ScSeS (space group P-1, #2) / DFT-r2SCAN (remark: without LO-TO splitting) / highest-frequency Γ mode without LO–TO splitting 302 cm⁻¹
Ca4IrO6 (space group R-3c, #167), at 300 kelvin / DFT-r2SCAN / phonon thermal conductivity (κ_ph) 4.0 W m⁻¹ K⁻¹ / κ_L (isotopically pure) 4.0 W m⁻¹ K⁻¹ / κ_L at 100 nm grain size 3.2 W m⁻¹ K⁻¹ / phonon thermal diffusivity D_ph 1.5 mm²/s / volumetric heat capacity at constant volume 2.68 MJ/(m³ K) / heat-capacity-weighted anharmonic linewidth-to-frequency ratio in percent 2.4
MgCu4ZnAl2 (space group P4/mmm, #123) / DFT-r2SCAN / CIELAB lightness L* 83 / color coordinate a* -1 / CIELAB b* -4 / metric chroma C*_ab 4
YScIn2N4 (space group Cmmm) / TM (remark: doubtful: the gap is so narrow that the bands may be crossed or inverted) / calculated minimum direct band gap 0.189 eV
Cr5MnSi2 (space group P-4m2, #115), neutral silicon vacancy, 32 atoms per supercell, pure elements as reference / DFT-HSE06 (remark: doubtful: it includes the strain energy of another functional's geometry) / E_form 4.37 eV
Ba2MgP2 (space group Cmc21), (100) surface, 6.6 Å film / DFT-r2SCAN / surface energy per unit area 0.92 J/m2
Ag3CrTi3S8 (space group R-3m, #166) / DFT-r2SCAN / nearest-neighbour bond length d(Cr–S) 2.42 Å / nearest-neighbour bond length d(Ti–S) 2.46 Å / nearest-neighbour bond length d(Ag–S) 2.77 Å
Pt5Cd3 (space group I4/mmm, #139) / DFT-r2SCAN / volume per atom 16.5 Å³ per atom
LaRh2Cu4 (space group I4/mmm) / DFT-r2SCAN / V_zz at the Cu nucleus -5.04 ×10²¹ V/m² / EFG asymmetry (Cu) 0.89 / Cu quadrupolar coupling constant C_Q (absolute value) 26.8 MHz / maximum copper nuclear quadrupole resonance (NQR) frequency 15.1 MHz
InAlO2 (space group R-3m, #166) / HSE06 + SOC / electrical conductivity per relaxation time σ/τ of the undoped material at room temperature 0.0092 ×10¹⁸ per Ω m s / electrical conductivity per relaxation time σ/τ of the undoped material at 600 K 0.78 ×10¹⁸ per Ω m s / electrical conductivity per relaxation time σ/τ of the undoped material at 900 K 4.0 ×10¹⁸ per Ω m s
C8H8O4Zn (space group P-1, #2), free carriers (electrons) / HSE06 + SOC / thermopower S with 1e+18 carriers/cm³ at 900 K -655 μV/K / thermopower S with 1e+19 carriers/cm³ at 900 K -456 μV/K / thermopower S with 1e+20 carriers/cm³ at 900 K -259 μV/K / thermopower S with 1e+21 carriers/cm³ at 900 K -67 μV/K
Mn4FeCo3 (space group Immm, #71) / DFT-r2SCAN / E_f -0.17 eV atom⁻¹
sulvanite Cu3NbSe4 (space group P-43m) / LAK / E_f -0.64 eV atom⁻¹
Sr4HfZr3O12 (space group P-1), at 600 K / DFT-r2SCAN / κ_L along a in a single 100 nm grain 1.9 W m⁻¹ K⁻¹ / lattice thermal conductivity κ_L of an individual 100 nm crystallite along the b axis 1.9 W m⁻¹ K⁻¹ / lattice thermal conductivity along the c axis within a single 100 nm grain 1.9 W m⁻¹ K⁻¹
Ni3RhGa4 (space group R3) / DFT-r2SCAN / bulk modulus B_0 169 GPa
CaAl2 on top of 6H-SiC(000-1) / DFT-r2SCAN / areal energy density of the interface 1.38 J/m2
Sr3Sc(BO3)3 (space group R-3, #148) / r2SCAN shifted to the HSE06 gap / index of refraction at 589 nm for light polarized perpendicular to the c-axis 1.74 / index of refraction along c at a wavelength of 589 nm 1.76
lead zirconate (PbZrO3) (space group P4mm, #99), holes / r2SCAN + SOC / maximum PF/τ at room temperature 7.3 ×10¹⁰ W/(m K² s) / maximum PF/τ at 600 K 25 ×10¹⁰ W/(m K² s) / maximum PF/τ at 900 K 53 ×10¹⁰ W/(m K² s)
RhPd3Sb2 (space group Ibam, #72) / DFT-r2SCAN / calculated SOC-corrected band gap 0.00 eV
Fe3Co3Si2 (space group R3m, #160) / DFT-r2SCAN / CIELAB lightness L* 81 / color coordinate a* -5 / CIELAB b* -1 / metric chroma C*_ab 5
Sc3Ni2Ga3 (space group P-62m, #189) / DFT-r2SCAN / R(450 nm) 50 % / R(550 nm) 51 % / R(633 nm) 58 % / R(650 nm) 60 %
Ba2AuIn2 (space group C2/m) / DFT-r2SCAN / real part ε_1 of the complex permittivity for 633 nm light -0.56 / imaginary part of the dielectric constant at a wavelength of 633 nm 11
Y2Zr3Ir2 (space group C2/m, #12) / DFT-r2SCAN / ε_2 at 0.5 eV excluding the intraband (Drude) term 78 / ε_2 at 0.75 eV excluding the intraband (Drude) term 49 / ε_2 at 1 eV excluding the intraband (Drude) term 38 / ε_2 at 1.25 eV excluding the intraband (Drude) term 31 / ε_2 at 1.5 eV excluding the intraband (Drude) term 24 / ε_2 at 2 eV excluding the intraband (Drude) term 19
CsRbIn2I8 (space group R-3, #148) / r2SCAN+rVV10 / formation energy relative to the convex hull 18 meV per atom / cohesive energy (E_coh) 2.56 eV atom⁻¹ / crystallographic density D_x 4.24 g/cm³ / ΔH_f (incl. SOC) -1.009 eV atom⁻¹
Y5Zr3N8 (space group R-3m) / PET-MAD-S 1.6 (machine-learned potential) / bulk modulus B_0 175 GPa
OI-hafnium oxide, oxygen vacancy, Wyck. 8c, x/a = 0.0, y/b = 0.02, z/c = 0.74 / r2SCAN with HSE06 band edges (remark: further charges may be stable) / zero-phonon line (ZPL) for hole capture at q = +1 3.77 eV / relaxation energy for hole capture in charge state +1 1.30 eV / average vibrational quantum for hole capture by a center of charge +1 49 meV / lower limit of the Huang-Rhys parameter for hole capture at q = +1 26.8 / classical hole capture barrier (q = +1) 1.17 eV / emission maximum assuming radiative hole capture by a center of charge +1 2.47 eV
Hf2Co3Ni4 (space group Fmmm) / DFT-r2SCAN / ρλ figure of merit along the worst transport axis 19.8 ×10⁻¹⁶ Ω m²
Y2ZnIn (space group P4/mmm, #123), +2.4% axial strain in the [001] direction / vdW-DF-cx / average DOS within approximately ±0.2 eV of the Fermi level 0.738 states/eV per atom / mean Fermi speed 3.168 10⁵ m/s / strain-induced change in total energy 2.237 meV per atom / uniaxial normal stress (compression negative) 1.107 GPa
KLi2As (space group Pmmn, #59), free carriers (electrons) / HSE06 + SOC / thermopower S with 1e+18 carriers/cm³ at 900 K -472 μV/K / thermopower S with 1e+19 carriers/cm³ at 900 K -278 μV/K / thermopower S with 1e+20 carriers/cm³ at 900 K -115 μV/K
CaGa3CmO7 (space group P21) / DFT-r2SCAN / 4s-projected electron count per Ga site in the occupied bands 0.5 / DOS-weighted average of E − E_VBM over occupied Ga 4s states -5.51 eV / 4p-projected electron count per Ga site in the occupied bands 0.8 / DOS-weighted average of E − E_VBM over occupied Ga 4p states -3.39 eV / occupation number n_6d per Cm atom 1.1 / centroid of the occupied Cm 6d PDOS (VBM set to zero) -2.72 eV
Ba2Ca2Cu2Ga2O6SeS (space group Pmma), (111) surface / r2SCAN+rVV10 (remark: about 0.5 eV less on a face of like energy; the crystal distorts in a learned potential) / surface electron affinity E_ea calculated with a semilocal XC functional 2.91 eV / surface ionization potential (semilocal DFT) 3.91 eV
Ca2LaNbO6 (space group C2/m, #12) / WC / E_f -3.08 eV atom⁻¹